Computed values

Compound; Symmetry; Theory; Remark; Result
Ba2 F2 O1 Se2 V2; I4/mmm; SevenNet-0 (machine-learned potential); not the ground state; unit cell volume (18 atoms) 369.3 Å³
Cl2 Ti3; P-3m1; rev-vdW-DF2; -; "unit cell volume 91.05 Å³; number of formula units Z 1"
Hf2 O6 Pd1; P42/mnm; r2SCAN; -; "unit cell volume 215.3 Å³; number of atoms in the cell 18"
bismuth oxyfluoride (BiOF); Fddd; SevenNet-l3i5+D3(BJ) (machine-learned potential); -; "unit cell volume 745.8 Å³; number of formula units Z 16"